First-principles data

r2SCAN+U gives KCrUO6 (space group P21/c) an antiferromagnetic transition temperature of 9.3 K, a MFA critical temperature T_c of 51 K and a Curie–Weiss temperature of 37 K.
DFT-r2SCAN predicts that RuLi3Cl8 (space group C222) has an antiferromagnetic transition temperature of 33 K, a MFA critical temperature T_c of 49 K, a Curie–Weiss temperature of -57 K, a magnon energy bandwidth of 9.1 meV, a spin-wave velocity v_sw (maximum) of 6.3 km s⁻¹ and a lowest spin-wave speed c_min of 3.9 km s⁻¹.
DFT-r2SCAN gives PdCuLiO4 (space group Imma) an antiferromagnetic transition temperature of 112 K, a MFA critical temperature T_c of 215 K, a Curie–Weiss temperature of 60 K, a magnon energy bandwidth of 119 meV, a spin-wave velocity v_sw (maximum) of 13 km s⁻¹ and a lowest spin-wave speed c_min of 7.2 km s⁻¹.
DFT-r2SCAN gives Ga2Y4S (space group C2/m) an antiferromagnetic transition temperature of 102 K, a MFA critical temperature T_c of 129 K, a Curie–Weiss temperature of 77 K and a magnon energy bandwidth of 186 meV.
DFT-r2SCAN predicts that Cr2CAs (space group R-3m) has an antiferromagnetic transition temperature of 923 K, a MFA critical temperature T_c of 1180 K, a magnon energy bandwidth of 427 meV and a spin-wave velocity v_sw (maximum) of 47 km s⁻¹.
r2SCAN+U gives Mn2Ag3LiO6 (space group C2/m) an antiferromagnetic transition temperature of 72 K, a MFA critical temperature T_c of 93 K, a Curie–Weiss temperature of 62 K, a magnon energy bandwidth of 21 meV and a spin-wave velocity v_sw (maximum) of 2.7 km s⁻¹.
r2SCAN+U predicts that Zn2CuTeO6 (space group P2_1/c) has an antiferromagnetic transition temperature of 3.1 K, a MFA critical temperature T_c of 12 K and a Curie–Weiss temperature of -8.3 K.
DFT-r2SCAN gives BaLa2IrO8 (space group P2/m) an antiferromagnetic transition temperature of 131 K, a MFA critical temperature T_c of 213 K, a Curie–Weiss temperature of -215 K, a magnon energy bandwidth of 40 meV, a spin-wave velocity v_sw (maximum) of 21 km s⁻¹ and a lowest spin-wave speed c_min of 9.4 km s⁻¹.
DFT-r2SCAN predicts that RhCoW2 (space group P4/mmm) has an antiferromagnetic transition temperature of 396 K, a MFA critical temperature T_c of 697 K, a Curie–Weiss temperature of -973 K, a magnon energy bandwidth of 279 meV, a spin-wave velocity v_sw (maximum) of 91 km s⁻¹ and a lowest spin-wave speed c_min of 71 km s⁻¹.
r2SCAN+U predicts that NiSeO3 (space group Pnma) has an antiferromagnetic transition temperature of 59 K, a MFA critical temperature T_c of 79 K, a Curie–Weiss temperature of -73 K, a magnon energy bandwidth of 21 meV, a spin-wave velocity v_sw (maximum) of 7.7 km s⁻¹ and a lowest spin-wave speed c_min of 6.4 km s⁻¹. Measurements on it find a Néel temperature of 98 K (orthorhombic perovskite).
r2SCAN+U+rVV10 gives CsTi2Cl7 (space group P2/c) an antiferromagnetic transition temperature of 5.3 K, a MFA critical temperature T_c of 24 K, a Curie–Weiss temperature of 0.28 K, a magnon energy bandwidth of 17 meV and a spin-wave velocity v_sw (maximum) of 4.0 km s⁻¹.
r2SCAN+U gives FeNaF4 (space group P2_1/c) an antiferromagnetic transition temperature of 110 K, a MFA critical temperature T_c of 272 K, a Curie–Weiss temperature of -280 K, a magnon energy bandwidth of 28 meV and a spin-wave velocity v_sw (maximum) of 12 km s⁻¹. Experimentally, it has a Néel temperature of 111.5 K (powder, Mössbauer spectroscopy) and a Curie-Weiss temperature of -325 K (powder, fit above 450 K, magnetic susceptibility).